First-principles data

We ran r2SCAN on SrCu4Zn4 in I4/m and found that its formation energy is -0.13 eV/atom.

We ran r2SCAN on a pair made of C at the Ga position and a vacant Ga site in wurtzite gallium nitride and found that its transition level above valence band (+2/+1) is -0.12 eV, its transition level above valence band (+1/0) is 0.39 eV, its transition level above valence band (0/-1) is 1.06 eV and its transition level above valence band (-1/-2) is 1.50 eV.

We ran r2SCAN + spin-orbit coupling on CB electrons in Ag4Se4Zr in I-42m and found that its Seebeck coefficient at 600 K (doping 1e+18 per cm³) is -451 μV/K, its Seebeck coefficient at 600 K (doping 1e+19 per cm³) is -258 μV/K and its Seebeck coefficient at 600 K (doping 1e+20 per cm³) is -98 μV/K.

When ordered Hf0.75Zr0.25C in Pmmm (same cell size and shape as Hf3TaC4) is calculated with PBEsol, the calculated band gap is 0.00 eV.

When C11H7BF9N3 in P2_1 is calculated with r2SCAN+rVV10 shifted to the HSE06 gap, the onset of direct absorption at 1 per μm is 5.11 eV, the calculated onset above band gap is 0.01 eV, the onset of direct absorption at 10 per μm is 5.12 eV, the direct absorption at 589 nm is 0.00 per μm and the efficiency of an ideal solar cell 0.5 μm thick by direct absorption is 0.0 %.

When CaMnPd6 in P4/mmm is calculated with r2SCAN, the states at the Fermi level is 0.77 per eV per atom.

We ran r2SCAN on Si(110) contacted by NiSi, with Pt segregation and found that its interface energy is 0.78 J/m².

We ran r2SCAN on Ca2FePt2 in Immm and found that its resistivity times mean free path along worst axis is 36.9 ×10⁻¹⁶ Ω m².

We ran r2SCAN on double perovskite GdMgNaO6W and found that its field gradient Vzz (W) is 7.72 ×10²¹ V/m² and its field gradient's asymmetry (W) is 0.41.

When ordered GaP0.8Sb0.2 in R3m is calculated with HSE06, the volume is 22.0 Å³/atom.

When hexagonal Sm(0001) on top of orthorhombic SiS2(100) is calculated with r2SCAN+rVV10 with HSE06 band edges (remark: this method failed a lab check: a barrier's change between two metals on one substrate; 4f levels left out), the electron barrier is 1.29 eV and the hole barrier is 2.59 eV.

We ran r2SCAN+rVV10 on Cs3DyEr2Se6 in C2/m (remark: 4f levels left out) and found that its energy above hull is 1 meV/atom and its density is 6.04 g/cm³.